Computed values

GaPON2 (#9) was studied in r2SCAN, where its magnetic moment per formula unit equals 0.00 μB. LuScPd (#62) was studied in r2SCAN, where its magnetic moment equals 0.00 μB per formula unit. Within HSE06, spinel ZnIn2O4 (#227) is found to have a net moment of 0.00 μB/formula unit. Within r2SCAN+rVV10, In32P31O (#215) is found to have a total magnetic moment of 0.00 μB/formula unit. VSnAs2 (#194) was studied in r2SCAN+rVV10 (remark: the magnetic order is undecided), where its net moment equals 0.00 μB/formula unit. Within r2SCAN, KAlF4 (Ima2) is found to have a magnetic moment of 0.00 μB/formula unit. ScNiGa5 (P4/mmm) was studied in r2SCAN+rVV10, where its net magnetic moment per formula unit equals 0.00 μB. YbP (#225) was studied in optB88-vdW, where its total spin moment equals 0.00 μB/formula unit. Within HSE06, AlBPN (#160) is found to have a net moment of 0.00 μB/formula unit. Within HSE06, Sn4OF6 (P212121) is found to have a net moment of 0.00 μB/formula unit. Ge8H24N6NiO4 (#2) was studied in r2SCAN+rVV10 (remark: another spin order may be lower), where its total magnetic moment equals 2.00 μB per formula unit. Within r2SCAN, Ho2Lu4O9 (#8) (remark: 4f moments left out) is found to have a net moment per formula unit of 0.00 μB. Na2LiAlP2 (Cmce) was studied in r2SCAN+rVV10, where its total magnetic moment equals 0.00 μB/formula unit. Within PBE+U, K3CoV2O8 (#12) (remark: another spin order may be lower) is found to have a total magnetic moment per formula unit of 4.00 μB. Within r2SCAN+rVV10, HgCdTe2 (#31) is found to have a total spin moment of 0.00 μB/formula unit. Within r2SCAN+U, SrScPuO6 (#163) is found to have a total spin moment of 1.00 μB/formula unit.